Calculated properties

## AuS (space group P21/c), temperature: 600, bands: hse06, carriers: holes, doping: 19
AMSET without the carriers' screening of phonons (r2SCAN's bands fitted to HSE06's, with spin-orbit coupling) results
p-type Seebeck coefficient S (10¹⁹ cm⁻³, 600 K, AMSET): 457 μV K⁻¹

## triclinic UAgLi2Br8 (space group #2)
r2SCAN+U shifted to the HSE06 gap results
long-wavelength refractive index: 1.94
ion-clamped dielectric constant: 3.77
index of refraction n for 589 nm light: 1.66
Δn (long-wavelength limit): 0.143
refractive-index anisotropy at 589 nm: 0.770
direct optical absorption onset E_onset at 1 μm⁻¹: 1.89 eV

## orthorhombic GaFeTa (space group #74)
DFT (r2SCAN) results
magnetic moment per atom: 0.76 μB per atom

## SrPtSnGe2 (space group I4mm)
DFT (r2SCAN) results
reflectance at 450 nm: 49 %
reflectance at 550 nm: 50 %
reflectance at 633 nm: 52 %
reflectance at 650 nm: 53 %

## monoclinic ordered In0.125Ga0.875N (space group #8), O_N defect, Wyckoff 2a, (x, y, z) = (0.27, 0, 0.67), μi fixed by the compound's decomposition products
r2SCAN with HSE06 band edges results
remark: further charges may be stable
formation energy ΔEf with the Fermi level at the center of the bandgap: 0.21 eV

## stannite-type GaZn2CuS4
hybrid DFT (HSE06) results
ion-clamped dielectric constant: 5.63
frequency of the lowest Γ-point optical mode: 86 cm^-1
highest Γ-point phonon frequency including LO–TO splitting: 383 cm^-1

## rhombohedral Al2Zn15Zr2 (space group #166)
DFT (r2SCAN) results
real part ε1 of the complex permittivity for 633 nm light: 5.6
optical dielectric constant (imaginary part, 633 nm): 30

## tetragonal CdSnAs2(110) with a cubic BaZrO3(100) overlayer, lattice match 4
r2SCAN+rVV10 results
ideal work of separation (W_sep): 0.609 J m⁻²
closest atomic contact across the interface: 2.05 angstrom
interface dipole Δ: -0.187 eV

## cubic BiSnAu (space group #216)
MS0 results
calculated energy gap: 0.00 eV

## monoclinic FeSbSe (space group #14)
DFT (r2SCAN) results
remark: without LO-TO splitting
highest phonon wavenumber at q = 0 (without LO–TO splitting): 321 cm^-1

## monoclinic C4H14Br2N2NiO6 (space group #14)
r2SCAN+U+rVV10 results
elastic modulus c46: 0.0 GPa

## trigonal Au3RbSe2 (space group #164), free carriers (electrons)
r2SCAN with spin–orbit coupling results
peak thermoelectric power factor per relaxation time at 300 K for a thermopower magnitude of 100 μV/K or more: 4.4 ×10¹⁰ W/(m K² s)
peak thermoelectric power factor per relaxation time at 600 K for a thermopower magnitude of 100 μV/K or more: 27 ×10¹⁰ W/(m K² s)

## tetragonal SrK2P4O12 (space group #82)
DFT (r2SCAN) results
band-gap shift per unit pressure: 113 meV/GPa
calculated band gap volume deformation potential: -3.22 eV
calculated rate of change of the minimum vertical gap with the natural logarithm of volume: -2.85 eV
bulk modulus: 28.5 GPa

## SbS8Cl3 (space group P-1)
r2SCAN+rVV10 results
5s-projected electron count per Sb site in the occupied bands: 1.9
band center ε_5s − E_VBM of occupied Sb states: -7.64 eV
5p-projected electron count per Sb site in the occupied bands: 2.1
3p-projected electron count per S site in the occupied bands: 4.1
3p-projected electron count per Cl site in the occupied bands: 5.4
band center ε_3p − E_VBM of occupied Cl states: -2.46 eV

## rhombohedral RhGdSr3O6 (space group #167)
DFT (r2SCAN) results
electron effective mass in the ab plane: 6.0 m_0
conduction-band effective mass along c: 3.6 m_0

## monoclinic WZrS4 (space group #8)
rVV10 results
frequency of the lowest Γ-point optical mode (negative values denote imaginary frequencies): 62.51 cm^-1

## cubic LuRh2(110) with a cubic SrMg(110) overlayer
r2SCAN+rVV10 results
ideal work of separation (W_sep): 2.64 J m⁻²
closest atomic contact across the interface: 2.59 angstrom
contact potential Vc: -1.45 eV

## orthorhombic Ga3Au2La3 (space group #63)
DFT (r2SCAN) results
hyperbolic bandwidth: 0.00 eV
average interband dielectric loss factor ε″ over the 800–2500 nm band: 36

## hexagonal Ga3IrRh2Ti3 (space group #189)
DFT (r2SCAN) results
ρλ product along the least favorable axis: 51.3 ×10⁻¹⁶ Ω m²

## TiTaNi6 (space group P-6m2)
DFT (r2SCAN) results
density of states at the Fermi level: 0.43 per eV per atom

## CuZn(110) on Sr-ended SrHfO3(101) (orthorhombic perovskite structure)
r2SCAN+rVV10 results
remark: this method failed a lab check: a work of adhesion's change between two substrates
separation work: 1.22 J m⁻²
work of adhesion Wad (at most 2γ_metal): 1.22 J m⁻²
Young's contact angle: 104 deg

## hexagonal Zn3Cu2PtHf3 (10-10) (space group #189), 11.8 Å thick layer
DFT (r2SCAN) results
electronic density of states near the Fermi level (within about 0.2 eV): 0.797 states/eV per atom

## trigonal bismuth tellurium iodide (space group #156)
HSE06 with spin–orbit coupling results
Seebeck coefficient Sa of the undoped material at 300 K: -181 μV K⁻¹
Seebeck coefficient Sa of the undoped material at 600 K: -125 μV K⁻¹
Seebeck coefficient Sa of the undoped material at 900 K: -107 μV K⁻¹
Seebeck coefficient Sc of the undoped material at 300 K: 210 μV K⁻¹
Seebeck coefficient Sc of the undoped material at 600 K: 187 μV K⁻¹
Seebeck coefficient Sc of the undoped material at 900 K: 210 μV K⁻¹

## monoclinic Rb6I3BrCl2 (space group #12)
r2SCAN+rVV10 results
E above hull: 14 meV per atom
cohesive energy Ec: 3.05 eV per atom
ρ: 3.42 g/cc
formation energy per atom including spin-orbit coupling: -1.925 eV per atom

## rhombohedral GaAuNiSr (space group #160)
AM05 results
ΔEf: -0.41 eV per atom

## tetragonal GaNi2Hf3 (space group #123)
hybrid DFT (HSE06) results
bulk modulus: 136 GPa

## Rh2O3(II)-type indium sesquioxide, H_i defect
r2SCAN with HSE06 band edges results
(0/+) defect level above the top of the valence band: 2.46 eV
(0/+) defect level below the bottom of the conduction band: 0.01 eV

## cubic barium lutetium tantalate (space group #225)
hybrid DFT (HSE06) results
ion-clamped dielectric constant: 4.11
optical index n: 2.03
double refraction: 0.000
optical reflectivity at photon energies below Eg: 0.115
electronic polarizability: 17.9 Å³ per formula unit

## tetragonal Al3As2Sb (space group #119)
DFT-PBEsol results
remark: doubtful
average ε∞: 10.72
long-wavelength refractive index n∞ averaged over polarisation directions: 3.274

## orthorhombic In4PdSr (space group #63)
DFT (r2SCAN) results
ΔEf: -0.55 eV per atom

## monoclinic Ir4Fe (space group #12), -1% isotropic strain within the (001) plane
PET-OMat-S (machine-learned potential) results
volume per atom: 13.6 A^3/atom

## Ti4NbS8 (space group R-3m)
DFT (r2SCAN) results
ρλ product along the least favorable axis: 24.2 ×10⁻¹⁶ Ω m²
transport spin polarization: -17 %